Computed values

Crystal, Space group, Case, Theory, Remark, Result
GaMnFe₂, Fm-3m, -, OFR2, -, largest atomic moment 2.19 μB; magnetisation 0.00 T; size of the spin polarisation at Fermi level 0.00 %; lead of parallel spins over the best other order -26 meV per magnetic atom
Ca2MnO4, Cmce, -, r²SCAN+U, -, "electrons per atom (filled shells, Mn 3d) 4.8; band centre from the valence band top (filled shells, Mn 3d) -3.82 eV; electrons per atom (filled shells, O 2p) 5.2; band centre from the valence band top (filled shells, O 2p) -1.99 eV"
C₂H₆CsF₂Ga, C2/c, -, r²SCAN+rVV10, -, elastic constant (C44) 4.3 GPa; elastic constant (C55) 5.9 GPa; elastic constant (C66) 2.5 GPa; elastic constant (C15) 3.3 GPa; elastic constant (C25) 0.3 GPa; elastic constant (C35) -1.4 GPa
Ir₃Ge₇, Im-3m, -, DFT (r2SCAN), -, volume 17 Å³/atom
WLiF₅, C2/c, -, r²SCAN+U, -, calculated band gap 2.7 eV
La₄GeSiN, Cmcm, -, DFT (r2SCAN), -, nearest neighbours (La–N) 2.46 Å; nearest neighbours (La–Si) 3.01 Å; nearest neighbours (La–Ge) 3.13 Å
SnAu(100) surface, P2₁/m, "Sn-terminated, with Au beneath", DFT (r2SCAN), -, work function 4.4 eV
InY₃O, I4/mmm, -, DFT (r2SCAN), -, plasma frequency 2.14 eV; rms Fermi velocity 2.68 ×10⁵ m/s; resistivity times mean free path 31.3 ×10⁻¹⁶ Ω m²; lowest plasma frequency 1.72 eV; highest plasma frequency 2.32 eV; resistivity times mean free path along best axis 26.9 ×10⁻¹⁶ Ω m²
KLi2BO3, Pnma, -, DFT (r2SCAN), without LO-TO splitting, highest zone-center phonon 1333 cm-1
BiInY, I4/mmm, -, r²SCAN+rVV10, -, resistivity times mean free path along worst axis 22.9 ×10⁻¹⁶ Ω m²
CoMn₂Sb, F-43m, "neutral Co-on-Mn antisite defect (Co_Mn) (next to 4 Mn and 4 Sb), 32-atom simulation cell", DFT (r2SCAN), doubtful: the cell may not be fully relaxed, mean outward shift of the defect site's first shell of neighbours -0.064 Å; largest shift of a host atom 0.085 Å
iridium disulfide, Pnma, H at an interstitial site (Hᵢ), hybrid DFT (HSE06), -, transition level above valence band (+1/-1) 0.79 eV; transition level below conduction band (+1/-1) 0.35 eV